1. CaHfAs2 (No. 166): DFT-r2SCAN elastic constant C11 151 GPa, elastic constant C12 37.3 GPa, elastic constant C13 48.7 GPa, elastic constant C33 136 GPa, elastic constant C44 64.8 GPa, elastic constant C14 19.5 GPa
2. CrV2S6 (No. 13): r²SCAN+rVV10 elastic constant C11 43.2 GPa, elastic constant C12 13.1 GPa, elastic constant C13 36.1 GPa, elastic constant C22 108 GPa, elastic constant C23 17.1 GPa, elastic constant C33 76.9 GPa
3. Zn3Te2Se (No. 9): r²SCAN+rVV10 average electron effective mass 0.12 m_e
4. RbGaPH (P3m1): DD-RSH-CAM theoretical Eg 2.83 eV
5. Ir(111)–HfSiO4(100) (zircon structure) interface: r²SCAN+rVV10 interfacial spacing d 2.02 angstrom
6. NaLu(SO4)2 (P21/m): r²SCAN + spin-orbit coupling spin splitting of the valence band 0.00 meV, coefficient α of the SOC-induced valence-band spin splitting 0.00 eV Å, magnitude of the conduction-band spin splitting 0.00 meV, spin-splitting coefficient α for conduction electrons 0.00 eV Å
7. Eu4Mg4Fe3H22 (P-43m): DFT-r2SCAN magnetic moment per atom 0.85 μB/atom
8. U2Re3Si5 (P4/mnc): DFT-r2SCAN electronic density of states N(EF) with SO coupling 0.65 per eV per atom
9. WRe6Ir (P-6m2): DFT-r2SCAN shear modulus of elasticity 182 GPa, E-modulus 470 GPa
10. La3OsO7 (No. 63): DFT-r2SCAN distance to the convex hull 0.0 meV/atom, atomization energy per atom 6.61 eV/atom, ρ_calc 7.43 g/cm^3, heat of formation with spin-orbit effects included -2.990 eV/atom
11. Tl2ThBr4Cl2 (No. 12): r²SCAN+rVV10 shifted to the HSE06 gap direct absorption onset at α = 1 μm⁻¹ 4.51 eV, theoretical energy difference ΔE (absorption onset minus band gap) 0.15 eV, direct absorption onset at α = 10 μm⁻¹ 4.98 eV, 589 nm absorption coefficient due to k-conserving transitions 0.00 per μm, η_max of an ideal 0.5 μm thick solar cell (direct transitions only) 0.0 %
12. HgMnBr6 (No. 12): DFT (LDA) magnetic moment per atom 0.38 μB/atom
13. Au2SiS3 (Cmc21): r²SCAN+rVV10 shortest Si–S bond length 2.13 angstrom, shortest Au–S bond length 2.33 angstrom
14. Y2Co2In (No. 71): DFT-r2SCAN resistivity–mean free path product along the worst axis 18.8 ×10⁻¹⁶ Ω m², current spin polarisation P 30 %
15. MnAl2Ga (No. 194), moments alternating up-down-up-down: DFT (LDA) D(E) averaged from about 0.4 eV below to about 0.4 eV above EF 0.852 states/eV per atom, maximum site-projected spin moment 0.785 μ_B
16. LaYTe2 (R3m): r²SCAN+rVV10 electron occupation of the 5d subshell per lanthanum atom 2.3, electron occupation of the 4f subshell per lanthanum atom 0.2, occupied La 4f band centre relative to EF -2.32 eV, electron occupation of the 4d subshell per yttrium atom 2.2, electron occupation of the 5s subshell per tellurium atom 1.6, occupied Te 5s band centre relative to EF -12.38 eV
17. Au2BrI (No. 101): r²SCAN+D3(BJ) lowest optical phonon frequency at Γ (imaginary shown as negative) 19.37 1/cm
18. BaOsF6 (R-3m), K substituting for Ba, 1 in 4: HLE16 net spin magnetic moment per cell 8.999 μ_B, maximum site-projected spin moment 1.874 μ_B
19. Cs2UTa3O12 (No. 166): DFT-HSE06 largest sphere-integrated O moment magnitude 0.12 μ_B
20. Sc6GeSe5 (No. 12): DFT-r2SCAN average net Bader charge per Sc atom 1.60 e, average net Bader charge per Ge atom -2.07 e, average net Bader charge per Se atom -1.51 e
21. IrInGa (No. 189): DFT-r2SCAN interband ε2 at 3 eV 11, interband ε2 at 5 eV 9.1
22. AgBTe2 (I-42d): OFR2 formation energy 0.13 eV/atom
23. zinc-blende AlSb(110)/antiperovskite Sr3BiN(110) stack: r²SCAN+rVV10 work of interfacial separation 0.76 J m-2, closest atomic contact across the interface 2.08 angstrom, interface dipole Δ 2.62 eV
24. CuSb (No. 63): DFT-r2SCAN free-carrier plasma energy without interband screening 6.30 eV, minimum principal-axis bare plasma energy ħω_p,min 3.11 eV, lowest volume plasmon energy Ep 15.06 eV, −ε′/ε″ (633 nm) 0.84, solar absorptance of an opaque sample 36 %